Computed values

Ag in Fm-3m; DFT (LDA); unit cell volume: 64.01 Å³; number of atoms in the cell: 4
Si7C5Ge2 in R3m; DFT (LDA); unit cell volume (hexagonal axes): 536.4 Å³; number of formula units Z: 3
Ga3Al4P7 in I-4m2; DFT-HSE06; volume of the conventional unit cell (28 atoms): 573.4 Å³; volume per atom: 20.48 Å³
Ba2MnTcO6 in R-3m; r²SCAN+U; unit-cell volume (hexagonal axes, Z = 12): 1598 Å³
Pd7PbSb2 in Fmmm; PET-OMat-S (machine-learned potential); unit cell volume: 751.5 Å³; number of formula units Z: 4
ordered SrSe0.25Te0.75 in Cmmm; DFT-PBEsol; unit cell volume: 553.1 Å³; number of atoms in the cell: 16
Y5Ti3N8 in R-3m; DFT-PBEsol; volume of the unit cell (hexagonal axes): 583.5 Å³; number of formula units Z: 3
cesium triborate in P2_12_12_1; DFT-r2SCAN; conventional cell volume: 492.1 Å³; number of formula units Z: 4